DFT results

PBE0 run on ordered Al0.5In0.5P (P-4m2, tetragonal) (remark: doubtful: it includes the strain energy of another functional's geometry) finished: energy of mixing from InP and AlP in the F-43m structure = 11.95 meV/atom